First-principles data

Crystal & Symmetry & Method & N(E_F) [per eV per atom] \\
\hline
MgTa4Pt5 & P4/mmm & r²SCAN & 0.39 \\
Sc3Rh4Ga2 & P-3m1 & r²SCAN & 0.45 \\
Ba8PdPt2Au & P2/m & r²SCAN & 0.44 \\
Sc5Zr5Ga6 & Amm2 & r²SCAN & 0.73 \\
Cu2MnGaTe4 & I-42m & r²SCAN+rVV10 & 0.35 \\
Au2ZrSn & I4/mmm & r²SCAN & 0.41 \\
Mg8Pt2Ge & Immm & r²SCAN & 0.35 \\
Y3Cu2Ga3 & Cmcm & r²SCAN & 0.52 \\
MgPd4Ag & C2/m & r²SCAN & 0.45 \\
Zr4AlGeC2 & P-6m2 & r²SCAN & 0.36 \\
CoIr5Al6 & Cmmm & r²SCAN & 0.17 \\
La5RhAu2N & Cmc21 & r²SCAN & 0.61 \\
BaSr6Mg6 & Immm & r²SCAN & 1.03 \\
Y4CoZn & C2/c & r²SCAN & 0.72 \\
Ba3PtAs & P21/c & r²SCAN+rVV10 & 0.43 \\
Ru6ZnSi5 & Immm & r²SCAN & 0.21 \\
Cu6GaSn & P-6m2 & r²SCAN & 0.30 \\
Ti5MoPd4 & P4/mmm & r²SCAN & 0.92 \\
SrZn4Sn3 & P4/mmm & r²SCAN & 0.31 \\
Ba2AgZn3Ge4 & P-4m2 & r²SCAN & 0.31 \\
Ir6Sn5B2 & P-62m & r²SCAN & 0.19 \\
Ac2CoRhO6 & P21/c & r²SCAN+U & 0.18 \\
MgPd3Al9 & C2/m & r²SCAN & 0.25 \\
V2Ir9Pt & P4/mmm & r²SCAN & 0.76 \\
Mo3Cr5 & Cmmm & r²SCAN & 0.29 \\
TaAl & Cmcm & r²SCAN & 0.47 \\
V4Ni5Rh4 & I4/m & r²SCAN & 0.99 \\
Y8IrGa2 & C2/m & r²SCAN & 0.64 \\
HfCu2Ga2 & I4/mmm & r²SCAN & 0.34 \\
Y4Ni3Bi8 & P-4m2 & r²SCAN+rVV10 & 0.49 \\
Cu2Cr3AsS8 & R-3m & r²SCAN & 0.40 \\
W3MoTe2Se4S2 & P3m1 & r²SCAN+rVV10 & 0.062 \\